Calculations on Li2FeGaO4 in P2/m with r2SCAN+U yield a field gradient Vzz (Fe) of 1.93 ×10²¹ V/m², a field gradient's asymmetry (Fe) of 0.19, a field gradient Vzz (Ga) of 1.28 ×10²¹ V/m², a field gradient's asymmetry (Ga) of 0.64, a quadrupole coupling size (Ga) of 5.29 MHz and a highest NQR line (Ga) of 2.82 MHz.
With N12, we obtain for L10 PdCu in P4/mmm (remark: without LO-TO splitting) a highest zone-center phonon frequency of 215 cm-1.